Computed values

FeNbF$_6$ [Fm-3m, no. 225] by PET-OMat-S (machine-learned potential) → unit cell volume 547.0 Å³, number of formula units Z 4, volume per atom 17.09 Å³